First-principles data

When C10H2F4O2Te (space group P-1) is calculated with rVV10, the unit cell volume is 461.8 Å³, the number of formula units Z is 2 and the volume per atom is 12.15 Å³.
When SrSnF4 (space group P4/nmm) is calculated with r2SCAN+rVV10, the volume of the conventional unit cell is 210.6 Å³, the number of formula units Z is 2 and the volume per atom is 17.55 Å³.
We ran r2SCAN+rVV10 on ZrPt2SSe5 (space group Cm) and found that its volume of the conventional unit cell (18 atoms) is 402.3 Å³.
We ran r2SCAN+U on CoO₂Zn (space group #31) and found that its cell volume (Z = 2) is 95.12 Å³ and its volume per atom is 11.89 Å³.
We ran PET-OMAD-S (machine-learned potential) on CdGeMg (space group #216) and found that its volume of the unit cell (12 atoms) is 259.9 Å³.
When PtSiZr (space group #216) is calculated with PET-MAD-S 1.6+D3(BJ) (machine-learned potential), the unit cell volume (12 atoms) is 224.9 Å³.
We ran r2SCAN+rVV10 on ordered SnSSe₀.₅Te₀.₅ (space group #156) and found that its unit-cell volume is 156.6 Å³ and its number of atoms in the cell is 6.
When Cl₅Li₂Sc (space group #63) is calculated with r²SCAN, the volume of the conventional unit cell (Z = 4) is 759.0 Å³ and the volume per atom is 23.72 Å³.
We ran HSE on FeLa₂O₅ (space group #14) and found that its unit cell volume (32 atoms) is 487.4 Å³.
When In2AlGaPAs3 (space group Pmm2) is calculated with GGA-PBEsol, the volume of the conventional unit cell is 197.3 Å³ and the number of formula units Z is 1.
We ran r²SCAN on As₄K₂SiZn₃ (space group #21) and found that its unit cell volume is 467.0 Å³ and its number of formula units Z is 2.
We ran GGA-PBEsol on Al₃Cu (space group #123) and found that its unit-cell volume (4 atoms) is 58.86 Å³.
When Cd₂KO₃Rb (space group #166) is calculated with GGA-PBE, the unit cell volume (hexagonal axes) is 628.4 Å³ and the number of formula units Z is 3.
We ran r2SCAN+rVV10 on Br₂Sn (space group #164) and found that its volume of the conventional unit cell (Z = 1) is 101.5 Å³.
We ran r²SCAN on CuPZr (space group #62) and found that its conventional cell volume (12 atoms) is 178.7 Å³.
When CrFe₃V₄ (space group #123) is calculated with GGA-PBEsol, the unit cell volume is 91.93 Å³ and the number of formula units Z is 1.
When BaCaFeSe₆Sr (space group #131) is calculated with GGA-PBEsol, the conventional cell volume (20 atoms) is 514.0 Å³.
When InO₇Si₂Y (space group #5) is calculated with GGA-PBEsol, the conventional cell volume (22 atoms) is 274.2 Å³.
We ran r²SCAN on In₃N₄Sc (space group #221) and found that its unit-cell volume is 98.76 Å³ and its number of formula units Z is 1.
When Au₃HfNaTe₄ (space group #215) is calculated with r²SCAN, the unit cell volume is 279.0 Å³ and the number of formula units Z is 1.
We ran PET-MAD-S 1.6 (machine-learned potential) on GeSiTi (space group #13) and found that its volume of the conventional unit cell (Z = 4) is 177.8 Å³ and its volume per atom is 14.82 Å³.
We ran r2SCAN+D3(BJ) on I₆Na₂Te (space group #162) and found that its unit cell volume is 355.0 Å³ and its number of formula units Z is 1.
When CuPt-ordered AsIn₂P is calculated with GFN1-xTB (tight binding), the unit cell volume (hexagonal axes) is 326.8 Å³ and the number of formula units Z is 3.
We ran r2SCAN+rVV10 on Cs₁₀Pb₅Rb₂S₄Sn₃Ti (space group #2) and found that its conventional cell volume (Z = 2) is 2130 Å³ and its volume per atom is 42.61 Å³.
We ran r²SCAN on Cl₂F₄Rb₂Ti (space group #12) and found that its unit cell volume (18 atoms) is 381.6 Å³ and its volume per atom is 21.20 Å³.
When MgN₂Si (space group #160) is calculated with PET-MAD-S 1.6 (machine-learned potential), the unit cell volume (hexagonal axes, Z = 3) is 129.5 Å³.
We ran GGA-PBE on Bi₂CoHf₆ (space group #189) and found that its volume of the unit cell is 193.6 Å³, its number of formula units Z is 1 and its volume per atom is 21.52 Å³.
When CaCu₂O₄Sr (space group #123) is calculated with AM05, the volume of the unit cell is 99.28 Å³ and the number of formula units Z is 1.
When PtSiTi (space group #216) is calculated with LDA, the cell volume is 195.3 Å³ and the number of atoms in the cell is 12.
When Cl₆KTc (space group #166) is calculated with GGA-PBEsol, the unit cell volume (hexagonal axes) is 601.3 Å³ and the number of formula units Z is 3.
When ordered NiS₀.₅Se₀.₅ (space group #156) is calculated with LDA, the cell volume is 190.1 Å³, the number of atoms in the cell is 12 and the volume per atom is 15.84 Å³.
We ran r²SCAN on AuLa₄Pt₂ (space group #122) and found that its unit cell volume (Z = 4) is 786.0 Å³.